Simulation summary

formula  symmetry  functional  distance to the convex hull [meV/atom]  E_coh per atom [eV/atom]  mass density [g/cm³]  observed
CaHAsO4  P2/c  r2SCAN  36  4.64  3.61  CaHAsO4 (weilite, P-1): density = 3.541 g/cm³ (single crystal, X-ray density)